Calculated properties

- Sc3GeN [P4/mbm]: r²SCAN ħω_p 3.03 eV, rms Fermi velocity ⟨v_F²⟩^(1/2) 3.22 ×10⁵ m/s, λ × ρ0 18.5 ×10⁻¹⁶ Ω m², lowest plasma frequency ωp 2.97 eV, maximum plasma frequency 3.14 eV, ρ × λ (best axis) 16.1 ×10⁻¹⁶ Ω m²
- La₃As₂Se [Immm, #71]: r²SCAN incompressibility 71 GPa